Calculated properties

| Crystal | Space group | Theory | Result |
|---|---|---|---|
| Ta2Sr3O8 | #166 | MS2 | volume of the unit cell (hexagonal axes, 39 atoms) 614.6 Å³ |
| Li2PdAl | F-43m | r2SCAN | volume of the unit cell 223.2 Å³; number of atoms in the cell 16; volume per atom 13.95 Å³ |
| SnGa2Te | #122 | LDA | volume of the unit cell 457.6 Å³; number of atoms in the cell 16 |
| PtMnP | #129 | MACE-MPA-0 (machine-learned potential) | volume of the conventional unit cell 87.97 Å³; number of formula units Z 2 |